Calculated properties

r2SCAN predicts that Ba2AuIn3Ga4 (P-4m2) has a permittivity at 633 nm (ε1) of -3.6 and a permittivity at 633 nm (ε2) of 23. HSE06 predicts that orthorhombic ordered Ba₀.₅Ca₁.₅BeN₂ (No. 38) has a highest zone-centre vibration of the computed cell of 1258 cm⁻¹ and an energy of mixing from Ba2BeN2 and Ca2BeN2 in the I4/mmm structure of 93.22 meV/atom. HSE06 gives rhombohedral ordered PbZr₀.₇₅Ti₀.₂₅O₃ (No. 160) (remark: without LO-TO splitting) a highest zone-center phonon of 814 cm⁻¹. PBEsol predicts that monoclinic CaLiPtSr (No. 8) has a density of states within about 0.4 eV of the Fermi level of 0.558 states/eV per atom and an energy of mixing from Sr2PtLi and Ca2PtLi in the R3m structure of 0.827 meV/atom.